Calculated properties

| compound | space group | theory | result |
|---|---|---|---|
| Ca4SiN4 | No. 14 | r2SCAN | lattice vibrational free energy at 50 K 67 meV/atom; lattice vibrational free energy at 100 K 65 meV/atom; lattice vibrational free energy at 200 K 57 meV/atom; lattice vibrational free energy at 298 K 42 meV/atom; lattice vibrational free energy at 600 K -42 meV/atom; lattice vibrational free energy at 1000 K -209 meV/atom |
| CrNi6Cu | No. 123 | r2SCAN | modulus of the copper nuclear quadrupole coupling e²Qq/h 5.14 MHz; highest NQR transition frequency for Cu 2.57 MHz |